Simulation summary

Formula; Space group; Method; Result; experiment
Ta4FeRu3; I4/mmm, No. 139; DFT (r2SCAN); "energy above the convex hull 44 meV/atom; cohesive energy E_c 7.23 eV/atom; total density of states (TDOS) at E_F 0.66 per eV per atom; unrenormalized Sommerfeld coefficient γ_0 12.48 mJ/(mol K²); calculated density 14.55 g/cm³; formation energy per atom including spin-orbit coupling -0.318 eV/atom"; -
ScTe; Fm-3m, No. 225; r2SCAN+rVV10; "energy above the convex hull 76 meV/atom; cohesive energy E_c 4.65 eV/atom; total density of states (TDOS) at E_F 0.73 per eV per atom; unrenormalized Sommerfeld coefficient γ_0 3.42 mJ/(mol K²); calculated density 5.70 g/cm³; formation energy per atom including spin-orbit coupling -1.277 eV/atom"; ScTe (hexagonal, P63/mmc): density 5.65 g/cm³ (298 K)
CrRh2; I4/mmm, No. 139; PBEsol+DMFT; γ 9.117 mJ/(mol K²); -
Cu2MnAl Heusler alloy; Fm-3m, No. 225; DFT (r2SCAN); "energy above the convex hull 0.0 meV/atom; cohesive energy E_c 3.88 eV/atom; total density of states (TDOS) at E_F 0.30 per eV per atom; unrenormalized Sommerfeld coefficient γ_0 2.88 mJ/(mol K²); calculated density 6.74 g/cm³"; density 6.55 g/cm³ (bcc, 298 K)
CeNiGa; P-62m, No. 189; r2SCAN, harmonic; "harmonic vibrational entropy at 298 K from r2SCAN 114.0 J/(mol K); ω_max(Γ) (r2SCAN, no LO-TO splitting) 225 cm-1; wavenumber of the largest imaginary mode at the r²SCAN level (written as negative, 0 if absent) 0 cm-1; lowest zone-centre optical mode frequency calculated with r2SCAN (negative if imaginary) 90 cm-1; average phonon frequency (r2SCAN) 132 cm-1; zero-point energy E_ZP from r2SCAN phonons 24.6 meV/atom"; -
Ta2Nb3B6; Cmmm; DFT (r2SCAN); "energy above the convex hull 1 meV/atom; cohesive energy E_c 7.43 eV/atom; total density of states (TDOS) at E_F 0.24 per eV per atom; unrenormalized Sommerfeld coefficient γ_0 6.3 mJ/(mol K²); calculated density 9.92 g/cm³; formation energy per atom including spin-orbit coupling -0.854 eV/atom"; -
AgAl5Te8; P-42m, No. 111; r2SCAN+rVV10; "constant-volume heat capacity at 50 K 141 J/(mol K); constant-volume heat capacity at 100 K 227 J/(mol K); constant-volume heat capacity at 200 K 302 J/(mol K); constant-volume heat capacity at 298 K 326 J/(mol K); constant-volume heat capacity at 600 K 343 J/(mol K); constant-volume heat capacity at 1000 K 347 J/(mol K)"; -
LuNiGa5; P4/mmm, No. 123; PBEsol+DMFT; γ 5.838 mJ/(mol K²); -